amorphous 85.1HfO2–14.9Sc2O3 (mol%) by r²SCAN+rVV10 (remark: a learned potential made the glass) => average Born effective charge of Hf 4.96 e, average Born effective charge of O -2.50 e, average Born effective charge of Sc 3.85 e
LaAuZn11 (C2/m) by DFT (r2SCAN) => elastic constant C44 75.9 GPa, elastic constant C55 51.3 GPa, elastic constant C66 45.6 GPa, elastic constant C15 -0.5 GPa, elastic constant C25 3.8 GPa, elastic constant C35 1.5 GPa
Ca3Al4Si2 (P-62m) by DFT (r2SCAN) => Ca-3d N(EF) per eV per Ca atom 0.34, Al-3p N(EF) per eV per Al atom 0.30, Si-3p N(EF) per eV per Si atom 0.29
cuprostibite (Cu2Sb), holes by r²SCAN + SOC (remark: The undoped crystal's own electrons and holes change the coefficient by 10 μV/K or more up to 10²¹ per cm³ at 300 K, up to 10²¹ at 600 K and up to 10²¹ at 900 K, and the second set's often at heavier doping and lower temperature too. Those values hang on the overlap, and on giving electrons and holes the same relaxation time. r2SCAN can close a real gap) => S at carrier concentration 1e+18 cm⁻³ and T = 300 K 2 μV/K, S at carrier concentration 1e+19 cm⁻³ and T = 300 K 2 μV/K, S at carrier concentration 1e+20 cm⁻³ and T = 300 K 2 μV/K, S at carrier concentration 1e+21 cm⁻³ and T = 300 K 2 μV/K
ordered CdSb0.5As0.5 (P212121), temperature: 600, bands: hse06, carriers: electrons, doping: 19 by AMSET without the carriers' screening of phonons (r²SCAN's bands fitted to HSE06's, with spin-orbit coupling) => ratio of POP to total scattering rate for electrons in the pristine crystal at T = 600 K 89 %, inverse electron lifetime due to polar phonons in the impurity-free crystal at 600 K 55.1 per ps, electrical conductivity at an electron concentration of 10¹⁹ cm⁻³ and 600 K (AMSET) 144 S/cm, AMSET thermopower at n = 10¹⁹ cm⁻³ and T = 600 K -350 μV/K
Ba2Ca2As2O (I4/mmm) by DFT (r2SCAN) => average volume per atom 27 A^3/atom
BSc3N4 (Imm2) by revTPSS => CBM effective mass 0.41 m0
Na3SiSe4 (P21/c) by r²SCAN+rVV10 => nearest-neighbour Si–Se distance 2.23 Å, nearest-neighbour Na–Se distance 2.82 Å